Computed values

vacancy-ordered double perovskite cesium hexabromostannate by r2SCAN+rVV10 -> change of the mean refractive index with pressure 60.24 10⁻³ per GPa, largest stress-optic coefficient 27.2 per TPa, largest acousto-optic figure of merit for longitudinal sound 89.76 10⁻¹⁵ s³/kg, largest Brillouin figure n⁷p²/ρv 562.7 10⁻⁹ m² s/kg
Ba5Au4Te3 in P-3m1 by r2SCAN+rVV10 -> least plasma energy over polarisations 0.06 eV, share of sunlight that a flat surface absorbs 69 %
Cs2AgClF8 in Immm by DFT-r2SCAN -> formation energy -1.74 eV/atom
ZnTe in F-43m, +1% biaxial strain in the (111) plane, other dimensions held by DFT-PBEsol -> mean distance to the nearest neighbour 2.638 Å, shortest distance from Zn to its first shell of neighbours 2.638 Å, longest distance from Zn to its first shell of neighbours 2.646 Å
Ti8N in P-3m1 by DFT-PBE -> density 4.60 g/cm³, energy above competing phases 14 meV/atom, cohesive energy 5.71 eV/atom, states at Fermi level 0.71 per eV per atom
VMoBC in Cmcm by DFT-PBE -> density 7.13 g/cm³, cohesive energy 6.94 eV/atom, states at Fermi level 0.48 per eV per atom
LaRh2Ge2 in I4/mmm by WC -> density of states within about 0.2 eV of the Fermi level 0.553 states/eV per atom
LaPdSn in Imm2 by DFT-r2SCAN -> net magnetic moment 0.00 μB/atom
ordered CdS0.5Se0.5 in P-4m2, -0.8% biaxial strain parallel to (001) by DFT-PBEsol -> elastic constant C13 51.58 GPa, elastic constant C33 72.56 GPa, elastic constant C44 23.25 GPa, energy relative to the unstrained cell 0.523 meV/atom, mean in-plane stress, positive in tension -0.412 GPa, Poisson's ratio (Hill average) 0.373
Sc2CuZn3 in R-3m by DFT-r2SCAN -> density 6.03 g/cm³, energy above competing phases 13 meV/atom, cohesive energy 3.09 eV/atom, states at Fermi level 0.53 per eV per atom
Pb2WO5 in Cc by DFT-PBEsol -> volume 14.8 Å³/atom
La6PbSn in Fm-3m by DFT-r2SCAN -> volume 32.6 Å³/atom
MoNiSi in Imma by DFT-r2SCAN -> bulk modulus 267 GPa
HfSiO in P4/nmm by DFT-r2SCAN -> density of states within about 0.2 eV of the Fermi level 0.157 states/eV per atom
Re10Ga11Si9 in P4 by DFT-r2SCAN -> volume 13.7 Å³/atom
TbNbO4 in Imm2 by DFT-r2SCAN (remark: 4f moments left out) -> net magnetic moment 0.00 μB/atom